Calculated properties

With r2SCAN meta-GGA, we obtain for CeBa6O8 in Fm-3m a density ρ of 5.58 g/cc, a decomposition energy ΔEd (compound minus competing phases) of 21 meV/atom and a cohesive energy (E_coh) of 5.56 eV atom⁻¹.
With r2SCAN+U, we obtain for TiVO4 in P2/c a density ρ of 4.49 g/cc.